First-principles data

## gallium monoxide (GaO) [P4₁2₁2, #92], neutral Ga monovacancy (V_Ga), Ga-rich limit
r2SCAN results
energy of formation: 5.48 eV

## InSnF₃ [Cm, #8]
r²SCAN and r²SCAN+rVV10 results
static dielectric constant κ: 20.1